DFT results

lithium zirconium nitride (Li₂Zr₃N₄) (R-3m, No. 166) | r²SCAN, harmonic, at constant volume | constant-volume heat capacity at 298 K (r2SCAN, harmonic approximation): 169.2 J/(mol K)
Nb (Pm-3n) | PBEsol+DMFT | coefficient of the T-linear term in the electronic heat capacity: 3.632 mJ/(mol K²); vs observed: Nb (bcc, Im-3m): Sommerfeld coefficient = 7.53 mJ/(mol K²)